Calculated properties

compound & space group & functional & result \\
\hline
1T-TiSe2 & - & r²SCAN+D3(BJ) & unit cell volume 65.30 Å³; number of formula units Z 1 \\
In4Se3 & Pnnm & HSE06+D3 & volume of the unit cell 740.9 Å³; number of atoms in the cell 28 \\